Ge2Si2C [No. 44] was studied in r²SCAN, where its conventional cell volume equals 339.4 Å³ and its number of formula units Z equals 4.
Within PBEsol, Be2Cd2ZnTe5 [No. 160] is found to have a conventional cell volume (hexagonal axes, Z = 3) of 835.7 Å³.
α-yttrium trialuminide was studied in r²SCAN, where its unit-cell volume (8 atoms) equals 156.6 Å³.
Zr3O [No. 167] was studied in vdW-DF2, where its volume of the conventional unit cell (hexagonal axes) equals 457.8 Å³, its number of formula units Z equals 6 and its volume per atom equals 19.07 Å³.